First-principles data

[DFT (r2SCAN)] SrZn₂GaSi in I4mm: density of states within about 0.2 eV of the Fermi energy = 0.235 states/eV per atom, orientationally averaged unscreened plasma frequency = 4.898 eV, in-plane Drude plasma frequency = 5.423 eV, intraband plasma frequency ωp (E ∥ c) = 3.626 eV, direction-averaged ρλ = 18.41 10⁻¹⁶ Ω m², bulk resistivity × MFP, basal plane = 15.51 10⁻¹⁶ Ω m²
[DFT-PBEsol] Sn₆SiC in P3m1, -0.75% equibiaxial strain in (0001): density of states within about 0.2 eV of the Fermi energy = 0.322 states/eV per atom, strain energy = 0.941 meV/atom, avg. in-plane stress (+ = tension) = -0.712 GPa
[DFT (LDA)] MnInAl₂ in I4/mmm: density of states within about 0.2 eV of the Fermi energy = 0.462 states/eV per atom, avg. Fermi velocity vF = 3.191 10⁵ m/s, spin polarisation of the electronic states near the Fermi level = 26.73 %, maximum atom-resolved spin moment = 1.913 μ_B
[DFT-PBEsol] Ag₂Te₂S in C2/m, +1.5% uniaxial strain parallel to [010]: density of states within about 0.2 eV of the Fermi energy = 0.434 states/eV per atom, strain energy = 0.416 meV/atom, σ_uniaxial (tensile > 0) = 0.280 GPa
[optB86b-vdW] PtNiB₂ in Pmn2₁, keeping the CoNiB₂ lattice: density of states within about 0.2 eV of the Fermi energy = 0.346 states/eV per atom
[DFT (r2SCAN)] NiRuF₆ in P312, -1% uniaxial strain parallel to [11̄00]: density of states within about 0.2 eV of the Fermi energy = 0.621 states/eV per atom, spin polarisation of the electronic states near the Fermi level = -100 %, maximum atom-resolved spin moment = 1.771 μ_B, strain energy = 2.821 meV/atom, σ_uniaxial (tensile > 0) = -1.378 GPa
[BEEF-vdW] V4Mn in I4/m: density of states within about 0.2 eV of the Fermi energy = 1.104 states/eV per atom
[MS0] Ba2CdIn7 in P-4m2 (remark: doubtful): density of states within about 0.2 eV of the Fermi energy = 0.334 states/eV per atom
[DFT-PBEsol] Hf₄Ru₃Zn in P4/mmm, at a pressure of 4 GPa: density of states within about 0.2 eV of the Fermi energy = 0.268 states/eV per atom
[DFT (LDA)] V₂PdN in P6₃/mmc, keeping the Ti₂PdN lattice: density of states within about 0.2 eV of the Fermi energy = 0.738 states/eV per atom
[DFT-PBEsol] Hf₂Pd₂Au, thin film exposing the (001) face, slab thickness of about 10 Å, surface indexed in the ordered cell: density of states within about 0.2 eV of the Fermi energy = 0.699 states/eV per atom
[DFT-PBEsol] In₂GaP₂As in Immm, at a pressure of 5 GPa: density of states within about 0.2 eV of the Fermi energy = 0.484 states/eV per atom